Simulation summary

Calculations on Li4RhIn (#11) with r2SCAN yield a Drude plasma frequency of 4.21 eV, a Fermi velocity v_F (rms) of 5.16 ×10⁵ m/s, a ρ_0λ product of 15.3 ×10⁻¹⁶ Ω m², a min. plasma freq. of 2.87 eV, a largest intraband plasma frequency of 5.20 eV and a ρλ along the most favorable axis of 9.84 ×10⁻¹⁶ Ω m².